DFT results

[DFT-HSE06] Li3CmAs2 [P-3m1]: calculated gap of one spin = 1.51 eV
[DFT-r2SCAN] GdAg6O8Cl [Fm-3m]: states at the Fermi level = 0.60 per eV per atom
[DFT-r2SCAN] HfCuAu4 [C2/m]: quadrupole coupling size (Cu) = 4.95 MHz, highest NQR line (Cu) = 2.49 MHz
[HSE06 + SOC] calcium metagermanate perovskite [Pnma], hole transport: Seebeck coefficient at 300 K (doping 1e+18 per cm³) = 668 μV/K, Seebeck coefficient at 300 K (doping 1e+19 per cm³) = 470 μV/K, Seebeck coefficient at 300 K (doping 1e+20 per cm³) = 276 μV/K, Seebeck coefficient at 300 K (doping 1e+21 per cm³) = 120 μV/K
[r2SCAN+rVV10] Tl2CdSiSe4 [I-42m]: mean electron mass = 0.42 electron masses
[r2SCAN+rVV10] LiPaSnS4 [Imma]: energy above hull = 67 meV/atom, cohesive energy = 4.78 eV/atom, density = 4.45 g/cm³, formation energy with spin-orbit coupling = -1.323 eV/atom
[r2SCAN shifted to the HSE06 gap] BaRhNbO6 [C2]: refractive index at 589 nm (at 39° from c) = 2.05, refractive index at 589 nm (at 14° from a) = 2.31, refractive index at 589 nm (at 11° from b) = 2.77
[r2SCAN+rVV10 with HSE06 band edges] Ca2MgAs2 [Cmc21], interstitial H (H(i)), growth conditions giving the lowest defect formation energy: formation energy with Fermi level in mid gap = 1.36 eV
[r2SCAN+rVV10] VO(AsO4) [P21/c], at 600 K: lattice thermal conductivity within one 100 nm grain (a) = 4.2 W/(m K), lattice thermal conductivity within one 100 nm grain (b) = 1.2 W/(m K), lattice thermal conductivity within one 100 nm grain (c) = 4.0 W/(m K)
[r2SCAN + SOC] Cu2InAlSeS3 [P1], n-type conduction: highest power factor over relaxation time (300 K) = 1.7 ×10¹⁰ W/(m K² s), highest power factor over relaxation time (600 K) = 4.5 ×10¹⁰ W/(m K² s), highest power factor over relaxation time (900 K) = 8.1 ×10¹⁰ W/(m K² s)
[DFT-r2SCAN] LaBO3 [Pnma], (101) surface, ending in 2 O over La: filled surface states above valence top = 0.20 eV, empty surface states below conduction bottom = 0.38 eV, tensile surface stress averaged over directions = 0.3 N/m
[DFT-r2SCAN] Sc2Co [I4/mcm]: Neel temperature = 156 K, mean field temperature = 204 K, Curie Weiss temperature = 163 K, magnon bandwidth = 92 meV, fastest magnon speed = 9.9 km/s, slowest magnon speed = 8.0 km/s
[r2SCAN+rVV10 and r2SCAN] GaAlSe3 [Cc]: hole Frohlich coupling = 1.17, hole polaron binding = 38 meV, mean longitudinal polar phonon = 30 meV
[HISS] Fe2PdAl2B2 [Cmmm]: calculated band gap = 0.00 eV
[DFT-HSE06] Bi2GeO5 [Cm]: calculated band gap = 3.06 eV [measured: Bi2GeO5 (orthorhombic, Cmc21): optical gap = 3.35 eV (powder, nanostructure, from absorption edge near 370 nm, nanosheet microflowers, UV-vis diffuse reflectance)]
[r2SCAN+rVV10] film of Ia-3d Y3Al5O12(110) on Fm-3m CdO(100): work of separation = 1.94 J/m², shortest distance across = 1.78 Å, interface dipole = 0.191 eV
[DFT-HSE06] LiSbS [P21/m]: calculated band gap with spin-orbit coupling = 0.22 eV
[mBEEF] Zr2S2SeTe [Cm], 1 GPa: calculated band gap = 0.00 eV
[DFT-HSE06] SrPd2In [P63/mmc], (10-10) surface plane, 11.9 Å thick: work function = 3.36 eV
[r2SCAN-L] B2 NiMn, +4.5% axial strain in the [111] direction: density of states within about 0.2 eV of the Fermi level = 0.708 states/eV per atom, mean Fermi velocity = 3.476 10⁵ m/s, spin polarisation near the Fermi level = -53.86 %, largest spin moment on one atom = 3.734 μB, energy relative to the unstrained cell = 16.72 meV/atom, uniaxial stress, positive in tension = 9.794 GPa
[DFT-r2SCAN] YCu4Si2 [P42/mnm]: shear modulus = 56 GPa, Young's modulus = 147 GPa
[DFT-r2SCAN] LLF [I41/a]: lattice constant a = 5.109 Å, lattice constant c = 10.54 Å, density = 6.227 g/cm³, mean distance to the nearest neighbour = 1.932 Å [measured: a = 5.132, c = 10.59 Å (scheelite type), density = 6.19 g/cm³ (scheelite, single crystal)]
[r2SCAN+rVV10] MgAgIn3Bi4 [P-43m]: density = 7.16 g/cm³, energy above competing phases = 81 meV/atom, cohesive energy = 2.58 eV/atom, states at Fermi level = 0.07 per eV per atom
[DFT-r2SCAN] VFe2Co3Pd6 [P4/mmm]: volume = 13.3 Å³ per atom
[r2SCAN+rVV10] CsLaSiS4 [P21/m]: calculated least direct gap = 3.22 eV
[r2SCAN+rVV10] C6H10BF4N3O2 [P21]: energy of formation = -0.93 eV per atom
[DFT-HSE06] CeSmO2Cl2 [P4mm] (remark: 4f moments left out): sizes of the largest moments within atomic spheres (Ce) = 0.93 μB
[r2SCAN+rVV10] ZrSnSe3S [Pmn21], 119Sn nuclear gamma resonance (NGR) spectrum: isomer shift against CaSnO3 or SnO2 (Sn) = 1.34 mm/s, quadrupole splitting (Sn) = -0.26 mm/s, field gradient Vzz (Sn) = 3.05 ×10²¹ V/m², field gradient's asymmetry (Sn) = 0.28
[HSE06+D3] RhTeBr [P21/m], sheet, 4 layers: cleavage energy = 0.28 J/m²
[DFT-r2SCAN] Cu2Al3 [P-3m1], +0.8% equibiaxial strain in (10-10): density of states within about 0.2 eV of the Fermi level = 0.223 states/eV per atom, energy relative to the unstrained cell = 1.248 meV/atom, mean in-plane stress, positive in tension = 1.813 GPa
[DFT-r2SCAN] Ni3Pd7 [C2/m], (010) surface plane, top layer Ni3Pd7, then Ni3Pd7: moment within spheres of topmost atoms (Ni) = 1.26 μB, moment within spheres of topmost atoms (Pd) = 0.25 μB
[HISS] AgInBi [Immm], (001) surface plane, 17.6 Å thick (remark: doubtful: it includes the strain energy of another functional's geometry): surface energy = 0.58 J/m²